InSiTe3 (P-31m), vacancy on the Si sublattice, in the growth regime where the defect forms most readily by r2SCAN+rVV10 with HSE06 band edges (remark: further charges may be stable) -> defect formation energy E^f for a mid-gap Fermi level 1.15 eV
CaCo3(P2O7)2 (P2_1/c) by HSE06 -> largest unsigned sphere-projected magnetic moment among cobalt sites 2.65 Bohr magnetons
Y2CdGe2 (P4/mbm) by r2SCAN with spin–orbit coupling (remark: The undoped crystal's own electrons and holes change the coefficient by 10 μV/K or more up to 10²¹ per cm³ at 300 K, up to 10²¹ at 600 K and up to 10²¹ at 900 K, and the second set's often at heavier doping and lower temperature too. Those values, of which some even have their sign reversed, hang on the overlap, and on giving electrons and holes the same relaxation time. r2SCAN can close a real gap. HSE06 gives these bands no gap) -> thermopower S (undoped, a direction, 300 K) 7 μV/K, thermopower S (undoped, a direction, 600 K) 16 μV/K, thermopower S (undoped, a direction, 900 K) 26 μV/K, intrinsic S_cc(300 K) -12 μV/K, intrinsic S_cc(600 K) -18 μV/K, intrinsic S_cc(900 K) -22 μV/K
Cs3Nb2AsSe11 (Cc) by PBE+D3 -> formation enthalpy -0.74 eV/atom
Cs2Li3Br5 (C2/m) by r2SCAN+rVV10 -> nearest-neighbour Li–Br distance 2.48 Å, nearest-neighbour Cs–Br distance 3.56 Å
rhombohedral LaAlO3, oxygen–lanthanum divacancy by HSE06 -> binding energy E_b (neutral pair from neutral constituents, positive means attraction) 7.25 eV
C14 TaV2 by MS-PBEl -> DOS within ~0.4 eV of E_F 0.990 states/eV per atom
Sr3Ga3N5 (P-1), (100)-oriented surface, top layer N, then 2 Sr by r²SCAN -> surface formation energy 0.92 J/m²
RbDyS2 (R-3m), p-type transport by r2SCAN with spin–orbit coupling -> S at carrier concentration 1e+18 cm⁻³ and T = 300 K 512 μV/K, S at carrier concentration 1e+19 cm⁻³ and T = 300 K 319 μV/K, S at carrier concentration 1e+20 cm⁻³ and T = 300 K 159 μV/K, S at carrier concentration 1e+21 cm⁻³ and T = 300 K 44 μV/K
HfZrO4 (Pc), pair made of a vacancy on the Zr sublattice and Si replacing Hf, alloy with ordered site occupancy by PBE0 (remark: Si_Hf–v_Zr(0) can rearrange into a lower defect; the host may rearrange around Si_Hf–v_Zr(0); the host may rearrange around Si_Hf–v_Zr(-1); Si_Hf–v_Zr can rearrange into a lower defect) -> acceptor ionization energy (0/-) 1.74 eV
Lu3CuO6 (P-1) by HSE06 -> wavenumber of the lowest-lying optical phonon at the Brillouin zone centre (negative if imaginary) 88.28 1/cm
LaRu2SiAs (I4mm) by AM05 -> atomic volume 17.6 Å3/atom